Simulation summary

We ran r2SCAN on the (11-20) face of calcium hafnium oxide (CaHfO3) (R-3) (5.5 Å film) and found that its surface energy σ is 1.3 J m-2.